Calculated properties

1. PbCuAsS3 [Pmn21]: r2SCANh electronic permittivity 7.65
2. NaBr (100) (Fm3̄m) on SrBi₂O₄ (100) (C2/m): r2SCAN+rVV10 with HSE06 band edges valence offset (film less substrate) -0.893 eV, conduction offset (film less substrate) 0.912 eV
3. MgTiSiO₅ [Cc], temp. 300 K: r2SCAN meta-GGA lattice thermal conductivity 4.1 W/(m K), isotopically pure lattice thermal conductivity 4.1 W/(m K), lattice thermal conductivity in 100 nm grains 3.4 W/(m K), lattice thermal diffusivity 1.6 mm²/s, isochoric heat capacity 2.56 MJ/(m³ K), heat capacity weighted anharmonic linewidth percent of frequency 3.4
4. Ho₂Th [R3̄m]: r2SCAN meta-GGA density 9.96 g/cm³, energy above competing phases -6 meV/atom, states at Fermi level 1.059 per eV per atom